Calculated properties

ErFeO3 (space group Pnma) by r2SCAN+U -> total moment (4f moments not included) 0.00 μB per formula unit
Sr2ErCu2GaO7 (space group Ima2) by DFT-r2SCAN -> total moment (4f moments not included) 0.00 μB per formula unit
tetragonal TiSmGe (space group I4/mmm) by DFT-r2SCAN -> total moment (4f moments not included) 1.96 μB per formula unit, magnetization excluding 4f moments 0.34 T, P(EF) in % without 4f magnetic moments 31
monoclinic RhNd2LiO6 (space group P2_1/c) by DFT-r2SCAN (remark: 4f levels left out) -> total moment (4f moments not included) 2 μB per formula unit, magnetization excluding 4f moments 0.20 T, P(EF) in % without 4f magnetic moments -100
hexagonal Mn6TmGe6 (space group P6/mmm) by DFT-r2SCAN -> total moment (4f moments not included) 0.00 μB per formula unit